Simulation summary

Crystal	Space group	Functional	Result
YCuO₃	#221	WC	unit-cell volume 52.49 Å³; number of atoms in the cell 5
Pr₂Al₃Ge₄	#64	r2SCAN	volume of the unit cell 735.8 Å³; number of atoms in the cell 36; volume per atom 20.44 Å³
NbMo2Ru9	P-3m1	r2SCAN	unit-cell volume 170.2 Å³; number of formula units Z 1
ZrTa₂C₃	#11	r2SCAN	unit cell volume (Z = 2) 140.1 Å³
Tl₂HgI₄	#121	r2SCAN	unit cell volume (Z = 2) 572.0 Å³
Ta₁₁Re₂Os₃Se₂	#99	r2SCAN+rVV10	cell volume V 309.4 Å³; number of formula units Z 1
TlAgMnCl₆	#149	r2SCAN+U+rVV10	cell volume 213.9 Å³; number of atoms in the cell 9
LaTaC₂	#166	HSE06	volume of the unit cell (hexagonal axes) 173.8 Å³; number of formula units Z 3; volume per atom 14.48 Å³
Rb₂HOBr	#11	r2SCAN	cell volume 264.0 Å³; number of formula units Z 2
InGa₃PSb₂As	#25	LDA	unit cell volume 203.5 Å³; number of formula units Z 1; volume per atom 25.43 Å³
SrRhBi₂	#129	r2SCAN+rVV10	cell volume 220.9 Å³; number of atoms in the cell 8
LuMg₃	#221	PET-OMAD-S (machine-learned potential)	cell volume V 95.26 Å³; number of formula units Z 1
SrHOBr	#186	PBEsol	cell volume V (Z = 2) 156.0 Å³
NaSr₂LaSe₄	#10	vdW-DF	unit cell volume (8 atoms) 250.5 Å³; volume per atom 31.31 Å³
CoNiSi₂	#4	r2SCAN	unit cell volume (Z = 2) 86.08 Å³
YRu₃GaBi	#187	PBEsol	volume of the unit cell 110.9 Å³; number of atoms in the cell 6; volume per atom 18.49 Å³
CaRhAl	#189	PBEsol	volume of the conventional unit cell (9 atoms) 167.3 Å³
Mo₃Au₂	#139	r2SCAN	volume of the conventional unit cell 164.2 Å³; number of atoms in the cell 10; volume per atom 16.42 Å³
Na₃Sn₂ClF₆	#167	r2SCAN	unit cell volume (hexagonal axes) 1221 Å³; number of atoms in the cell 72
Co₅PtS₈	#216	r2SCAN	unit cell volume (56 atoms) 848.4 Å³
C₁₇H₁₅NO₄S	#2	r2SCAN+rVV10	volume of the unit cell (76 atoms) 700.0 Å³; volume per atom 9.210 Å³
Eu₂O₂(SO₄)	#15	RPBE	cell volume V 483.5 Å³; number of formula units Z 4
LaIrPoO6	P312	r2SCAN	unit cell volume 132.6 Å³; number of formula units Z 1; volume per atom 14.73 Å³
RbAu₂PSe₄	#23	r2SCAN	unit cell volume 475.0 Å³; number of atoms in the cell 16
Ru₂B	#164	r2SCAN	cell volume (3 atoms) 34.38 Å³
Be₃N₂	#194	r2SCAN+rVV10	unit cell volume 67.60 Å³; number of atoms in the cell 10
Pd₈SiSb₂	#12	r2SCAN	cell volume V 354.6 Å³; number of formula units Z 2
Hf2CuIn	P4/mmm	rSCAN	cell volume V 75.32 Å³; number of formula units Z 1
Ni2In-type Mg₂Si	-	r2SCAN	unit cell volume 111.3 Å³; number of formula units Z 2
Rb4CuO4	C2/m	r2SCAN	volume of the conventional unit cell (18 atoms) 362.2 Å³; volume per atom 20.12 Å³
In3S4	Cmmm	PBEsol	cell volume V 312.1 Å³; number of formula units Z 2; volume per atom 22.29 Å³
ReVS₄	#187	LDA	unit-cell volume 94.37 Å³; number of atoms in the cell 6; volume per atom 15.73 Å³